DFT results

1. Sc5GeTe5 (space group C2/m): r²SCAN+rVV10 modulus of rigidity (G) 40.3 GPa, Young's modulus 98.7 GPa, transverse contraction ratio 0.23, crystal density 5.39 g cm⁻³, bulk modulus 59.9 GPa, universal anisotropy index A^U 0.56
2. TlHoS<sub>2</sub> (space group R-3m), electron transport: r²SCAN with spin–orbit coupling maximum power factor divided by relaxation time at 300 K 15 ×10¹⁰ W/(m K² s), maximum power factor divided by relaxation time at 600 K 40 ×10¹⁰ W/(m K² s), maximum power factor divided by relaxation time at 900 K 69 ×10¹⁰ W/(m K² s)
3. SrAu<sub>2</sub>S<sub>2</sub> (space group I4<sub>1</sub>/amd): r²SCAN with spin–orbit coupling valence-band spin splitting 0.00 meV, coefficient α of the SOC-induced valence-band spin splitting 0.00 eV Å, magnitude of the conduction-band spin splitting 0.00 meV, conduction-band spin-splitting coefficient α 0.00 eV Å
4. Co<sub>4</sub>Ga<sub>3</sub>Ge (space group R-3m): r2SCAN enthalpy of formation -0.14 eV atom⁻¹